Computed values

We ran rev-vdW-DF2 on Tl2O (thallium(I) oxide) [R-3m] and found that its exfoliation energy is 17.5 meV/Å².
We ran vdW-DF3-opt2 on La2GeI2 [R-3m] and found that its exfoliation energy is 13.8 meV/Å².
We ran r2SCAN+D4 on Cu4SI2 [C2] and found that its exfoliation energy is 13.4 meV/Å².
We ran r2SCAN+D4 on orpiment (arsenic(III) sulfide) and found that its exfoliation energy is 16.2 meV/Å².
When orthorhombic GeS [Pnma] is calculated with r2SCAN+D4, the exfoliation energy is 26.8 meV/Å².
We ran r2SCAN+U+rVV10 on MnTi2Br6 [P-31m] and found that its exfoliation energy is 12.5 meV/Å².